Q: What does r²SCAN give for Sr2CuFeO3S in P4/nmm (at 300 K)?
A: The cutoff frequency for 50% of the phonon heat transport in 100 nm grains is 114 cm-1 and the cutoff frequency for 90% of the phonon heat transport in 100 nm grains is 416 cm-1.